[HSE06] cesium cadmium arsenide CsCdAs (P4/nmm): computed band gap = 0.80 eV
[r2SCAN+rVV10 with HSE06 band edges] β-ThCl4, point defect Cl_i: zero phonon line (electron capture at charge 0) = 4.34 eV, relaxation energy (electron capture at charge 0) = 1.83 eV, emission peak if radiative (electron capture at charge 0) = 2.51 eV, emission width at 300 K (electron capture at charge 0) = 0.75 eV
[r2SCAN] Hf5NiSn3 (P63/mcm), (0001) surface, ending in half a plane of Hf2Ni over Hf3Sn3: surface energy = 1.57 J/m2
[AM05] intermetallic Ru3Co7Cu4 (P3m1) (remark: doubtful: it includes the strain energy of another functional's geometry): formation energy = 0.14 eV/atom
[r2SCAN] intermetallic FePdPt14 (Amm2): site moments (Fe) = 3.59 μB, site moments (Pd) = 0.36 μB
[r2SCAN+U] rubidium sodium iron fluoride Rb2NaFeF6 (Fm-3m): formation energy = -2.98 eV/atom
[r2SCAN] intermetallic Ca2Pt4InSn3 (P-4m2): plasma frequency = 4.65 eV, rms Fermi velocity = 6.26 ×10⁵ m/s, resistivity times mean free path = 14.7 ×10⁻¹⁶ Ω m², lowest plasma frequency = 2.96 eV, highest plasma frequency = 5.30 eV, resistivity times mean free path along best axis = 11.4 ×10⁻¹⁶ Ω m²
[r2SCAN+rVV10 with HSE06 band edges] aluminum selenide Al2Se3 (Cc), point defect Se_i, in the growth limit that most favours this defect: formation energy with Fermi level in mid gap = 1.33 eV
[HSE06+D3] intermetallic Cs2Pt (P-3m1): formation energy = 0.10 eV/atom
[HSE06] AcSbBr6 (C2/m): computed least direct gap = 3.30 eV, computed band gap with spin-orbit coupling = 3.09 eV, computed least direct gap with spin-orbit coupling = 3.10 eV
[r2SCAN+rVV10] rubidium sodium tin bromide RbNa2Sn2Br7 (Imm2): hole mass (along a) = 0.13 m_e, hole mass (along c) = 0.15 m_e
[r2SCAN+U] indium vanadium fluoride InVF6 (P-31c): nearest neighbours (V–F) = 1.94 Å, nearest neighbours (In–F) = 2.08 Å
[r2SCAN] NaCdPO4 (Pnma): nearest neighbours (P–O) = 1.53 Å, nearest neighbours (Cd–O) = 2.23 Å, nearest neighbours (Na–O) = 2.33 Å
[r2SCAN] CoIr3 (R-3m): states at the Fermi level = 0.91 per eV per atom
[HSE06] intermetallic Mo3AlNi2 (P3m1) (remark: without LO-TO splitting): highest zone-center phonon frequency = 376 cm-1
[r2SCAN] hafnium zirconium silicide Hf2ZrSi2 (P4/mbm): states at the Fermi level = 0.68 per eV per atom
[HSE06 + SOC] Ag3Sc(PO4)2 (C2/m), n-type conduction: highest power factor over relaxation time (300 K) = 3.3 ×10¹⁰ W/(m K² s), highest power factor over relaxation time (600 K) = 8.9 ×10¹⁰ W/(m K² s), highest power factor over relaxation time (900 K) = 15 ×10¹⁰ W/(m K² s)
[Boltzmann equation in r2SCAN, with O's mass set to 128] Ni2FeSbO6 (R3), temperature: 300, mass of: O, mass: 128.0: mean width of the phonons, as a share of their frequency, at 300 K by the Boltzmann equation in r2SCAN, with one element's mass changed = 1.36 %, share of the lattice thermal conductivity that is tunnelling between modes at 300 K by the Boltzmann equation in r2SCAN, with one element's mass changed = 3.53 %, share of the heat-carrying phonons' scattering that is by four-phonon collisions at 300 K by the Boltzmann equation in r2SCAN, with one element's mass changed = 3.4 %, free path beyond which half of the heat is carried at 300 K by the Boltzmann equation in r2SCAN, with one element's mass changed = 39.5 nm
[r2SCAN] Y4RuRh2 (I4/mmm): field gradient Vzz (Y) = 10.1 ×10²¹ V/m², field gradient's asymmetry (Y) = 0.18, field gradient Vzz (Ru) = 4.92 ×10²¹ V/m², field gradient's asymmetry (Ru) = 0.00, quadrupole coupling size (Ru) = 54.8 MHz, highest NQR line (Ru) = 16.4 MHz
[r2SCAN+rVV10 with HSE06 band edges] Bi2Al4O9(010)/SnO2(100) junction: valence offset (film less substrate) = 1.35 eV, conduction offset (film less substrate) = 2.36 eV
[r2SCAN+rVV10] C18N2S2Br2F10 (P21/c): quadrupole coupling size (S) = 27.5 MHz, highest NQR line (S) = 14.5 MHz, field gradient Vzz (Br) = 82.7 ×10²¹ V/m², field gradient's asymmetry (Br) = 0.09, quadrupole coupling size (Br) = 617 MHz, highest NQR line (Br) = 309 MHz
[r2SCAN] intermetallic Fe2Rh4ZnAl (P4/mmm): reflectance (450 nm) = 61 %, reflectance (550 nm) = 59 %, reflectance (633 nm) = 57 %, reflectance (650 nm) = 57 %
[HSE06, of the electrons alone, at long wavelengths] delafossite AgTaN2: birefringence = 0.375, refractive index = 3.113
[HSE06] ZnHf4InC2 (P-6m2) (remark: doubtful: it includes the strain energy of another functional's geometry): formation energy = -0.71 eV/atom
[r2SCAN] erbium silicide ErSi2 (Cmcm): elastic constant (C44) = 72.3 GPa, elastic constant (C55) = 83.2 GPa, elastic constant (C66) = 70.8 GPa
[r2SCAN+rVV10] Pb(111) contact to 1L Sb2Te3: unrelaxed work of separation = 0.434 J/m², spacing = 3.22 Å, work function of the contact = 3.88 eV, change of vacuum level on adding the sheet = 0.354 eV
[r2SCAN] ErSi/AlN(000-1) interface: interface energy = 1.95 J/m²
[r2SCAN] intermetallic Sc4Co2CuGa (R-3m): net magnetic moment = 0.17 μB/atom
[r2SCAN] intermetallic TiTa2Mo (P4/mmm): quadrupole coupling size (Ta) = 59.8 MHz, highest NQR line (Ta) = 12.8 MHz, field gradient Vzz (Mo) = -0.93 ×10²¹ V/m², field gradient's asymmetry (Mo) = 0.00, quadrupole coupling size (Mo) = 0.494 MHz, highest NQR line (Mo) = 0.148 MHz
[r2SCAN] indium nickel germanide InNiGe (F-43m), (110) surface, thickness t = 6.3 Å: work function = 4.49 eV
[r2SCAN+rVV10] TlAgPSe3 (P21/c): volume = 25.6 Å³/atom
[PBEsol] strontium plutonium oxide SrPuO4 (R-3m), neutral point defect Va_O (10-fold site), 24 atoms per supercell: mean outward shift of the defect site's first shell of neighbours = -0.126 Å, largest shift of a host atom = 0.519 Å